Calculated properties

With r2SCAN with spin–orbit coupling, we obtain for InMn2Hf2 in Cmmm, #65 a Mn orbital magnetic moment (spin quantization axis along b) of -0.022 Bohr magnetons and an orbital moment μL of Mn for spins parallel to the a axis of -0.015 Bohr magnetons.
With r2SCAN with spin–orbit coupling, we obtain for L12 PtFe3 in Pm-3m, #221 an orbital moment μL of Fe for spins parallel to the a axis of 0.078 Bohr magnetons and an orbital moment μL of Pt for spins parallel to the a axis of 0.094 Bohr magnetons.